Calculated properties

r2SCAN+rVV10 predicts that a-GeAsSe (atomic ratio Ge:As:Se = 31:14:55) (remark: a learned potential made the glass) has a constant-volume specific heat (harmonic approximation, 100 K) of 0.219 kJ/(kg K), a constant-volume specific heat (harmonic approximation, 150 K) of 0.266 kJ/(kg K), a constant-volume specific heat (harmonic approximation, 200 K) of 0.289 kJ/(kg K), a constant-volume specific heat (harmonic approximation, 250 K) of 0.301 kJ/(kg K), a constant-volume specific heat (harmonic approximation, 300 K) of 0.308 kJ/(kg K) and a constant-volume specific heat (harmonic approximation, 400 K) of 0.316 kJ/(kg K).